Formula, Space group, Method, Remark, Energy of mixing from Ba2CdAs2 and Ba2CdP2 in the Ibam structure [meV/atom]
ordered Ba2CdAs1.5P0.5, Cm, MS-B86bl, doubtful: it includes the strain energy of another functional's geometry, 1.338